AlP in R-3m by DFT (PBEsol) → cell volume V (hexagonal axes, Z = 6) 251.5 Å³, volume per atom 20.96 Å³
Zr2ScRh3 in Immm by r2SCAN meta-GGA → unit cell volume 211.4 Å³, number of atoms in the cell 12, volume per atom 17.62 Å³
Sc6MgPt5 in Immm by r2SCAN meta-GGA → unit cell volume 437.3 Å³, number of atoms in the cell 24, volume per atom 18.22 Å³
AlB2-type MgB2 in P6/mmm by DFT (PBEsol) → unit cell volume 28.44 Å³, number of atoms in the cell 3
Pb2Sn2SeSTe2 in P2/m by r2SCAN meta-GGA → volume of the conventional unit cell 241.5 Å³, number of formula units Z 1, volume per atom 30.19 Å³
CdHgTe2 in P3m1 by Stillinger-Weber (force field) → cell volume V (4 atoms) 135.4 Å³
TlAuS2 in P42/m by HSE06+D3 → cell volume V 225.1 Å³, number of formula units Z 2
Ba2AlInSn2H2 in Pm by r2SCAN meta-GGA → cell volume V 205.2 Å³, number of formula units Z 1
Cu2ZnGeTe2S2 in Pmn21 by r2SCAN meta-GGA → unit cell volume 361.9 Å³, number of atoms in the cell 16
K4As2Se5 in P21/c by r2SCAN+rVV10 → conventional cell volume 1401 Å³, number of formula units Z 4
baddeleyite-type TiO2 by r2SCAN meta-GGA → cell volume 116.1 Å³, number of formula units Z 4, volume per atom 9.674 Å³
Cs3AuIBr in Imm2 by optPBE-vdW → unit cell volume (12 atoms) 632.0 Å³